First-principles data

Ni₂CuSi (space group I4/mmm); PET-OMat-S (machine-learned potential); elastic modulus C44: 100.3 GPa; Poisson's ratio (Hill): 0.365; isotropic aggregate VP: 5.899 km s⁻¹; transverse elastic wave velocity in the polycrystal: 2.718 km s⁻¹; θD^el: 409.9 K